Simulation summary

We ran r2SCAN on Zr3Fe2 in P4/mmm and found that its G is 42.4 GPa, its E is 113 GPa, its negative ratio of transverse to axial strain is 0.33, its ρ is 7.26 g cm⁻³, its K is 109 GPa and its universal anisotropic index is 0.78.

We ran r2SCAN+U on V2CeO5 in Cmcm and found that its net spin moment is 0.00 Bohr magnetons per atom.